* Ti6NiZn5 (Immm): r²SCAN calculated band gap 0.00 eV
* Cs2F5OTa (I4mm): DD-RSH-CAM+SOC calculated band gap 10.43 eV
* Cl2K5NaO12S4 (P4/mnc): HSE calculated band gap 7.12 eV
* tribarium tungstate (Fm-3m): HSE calculated band gap 4.09 eV
* Co3Hf (Cmcm): r²SCAN calculated band gap 0.00 eV
* BiInMn2O6 (R3): HSE calculated band gap 1.10 eV
* ordered Mg0.5Cd0.5S (R-3m): evGW0@PBEsol calculated band gap 2.71 eV
* CaS3Sn2 (P-3m1), P = 3 GPa: HSE calculated band gap 0.75 eV